DFT results

Mg3Ga11 (Immm)
functional: r2SCAN meta-GGA
unscreened Drude ħω_p: 6.72 eV
minimum principal-axis bare plasma energy ħω_p,min: 5.69 eV
lowest-energy plasmon: 13.70 eV
localized surface plasmon resonance quality factor −ε_1/ε_2 at 633 nm: 0.99
opaque-surface solar absorptance α_sol: 19 %
daylight transmittance of a 10 nm film: 8 %

Y2Ni4Ga3Si (P-4m2)
functional: r2SCAN meta-GGA
net magnetization: 0.06 μB per atom

Ag2VSe4 (P-42m)
functional: r2SCAN+rVV10
interband imaginary permittivity ε″ at 0.5 eV: 9.3
interband imaginary permittivity ε″ at 0.75 eV: 2.2
interband imaginary permittivity ε″ at 1 eV: 1.3
interband imaginary permittivity ε″ at 1.25 eV: 0.38
interband imaginary permittivity ε″ at 1.5 eV: 1.4
interband imaginary permittivity ε″ at 2 eV: 6.3

Hf2FeIr2NiAl2 (P-4m2)
functional: r2SCAN+SOC
theoretical band-gap energy: 0.00 eV

Sn3Ta2SSe9 (P3m1)
functional: rev-vdW-DF2
heat of formation: -0.49 eV per atom

(N2H5)4(P4O12) (P-1)
functional: r2SCAN+rVV10
mean atomic volume: 8.9 Å³/atom

LaMgPdAg (R3m)
functional: r2SCAN meta-GGA
R(450 nm): 38 %
R(550 nm): 53 %
R(633 nm): 63 %
R(650 nm): 65 %

CrAs (P63/mmc), (10-11) surface, ending in half a plane of Cr over As
functional: r2SCAN meta-GGA
work function φ: 4.32 eV

SrTiO3 (P4mm)
functional: r2SCAN shifted to the HSE06 gap
zero-frequency electronic refractive index: 2.21
high-frequency relative permittivity: 4.90
n at 589 nm: 2.30
long-wavelength birefringence: 0.013
birefringence (λ = 589 nm): 0.019
Abbe number (ν_d): 19
measured: SrTiO3 (Pm-3m): refractive index = 2.49 (average index, visible); SrTiO3 (perovskite, Pm-3m): electronic permittivity = 5.2; SrTiO3 (phase not stated): size of the birefringence = 0.0024 (single crystal, fully 18O-substituted, approximate low-temperature maximum, under 1.40 kV/cm along [110], rotating analyzer)

Mn2PdCuN (P4/mmm)
functional: r2SCAN meta-GGA
Cu NQCC (absolute value): 14.0 MHz
position of the highest-frequency peak in the copper NQR spectrum: 7.01 MHz
EFG V_zz (N): 2.74 ×10²¹ V/m²
N-site field-gradient asymmetry parameter: 0.00
N NQCC (absolute value): 1.36 MHz
position of the highest-frequency peak in the nitrogen NQR spectrum: 1.02 MHz

Na3MnF6 (P21/c)
functional: r2SCAN+U
B_0: 52 GPa

Cu2ZnSnSe4 (I-42m), Sb-on-Sn substitution
functional: r2SCAN with HSE06 band edges
E(+/0) - E_VBM: 0.41 eV
E_CBM - E(+/0): 0.19 eV